According to r2SCAN, UNpZr2N4 [P2/m] has a formation enthalpy of -1.79 eV atom⁻¹.
According to r2SCAN, Sr5Mg4In [P4/mmm] has a formation enthalpy of -0.15 eV atom⁻¹.
According to r²SCAN+D3(BJ), NS3F [Pc] has a formation enthalpy of -0.20 eV atom⁻¹.
According to SOGGA, HfW2TaC4 [C2/m] (remark: doubtful: it includes the strain energy of another functional's geometry) has a formation enthalpy of -0.39 eV atom⁻¹.
According to PET-OMat-S (machine-learned potential), TiAl2Pt [P4/mmm] has a formation enthalpy of -0.78 eV atom⁻¹.
At the LDA level, Nb2Te2Se [C2/m] shows a formation enthalpy of -0.64 eV atom⁻¹.
According to r²SCAN+rVV10, Li2PuCl8 [C2/m] has a formation enthalpy of -1.70 eV atom⁻¹.
According to r2SCAN, NaLiHg2F6 [R-3] has a formation enthalpy of -2.16 eV atom⁻¹.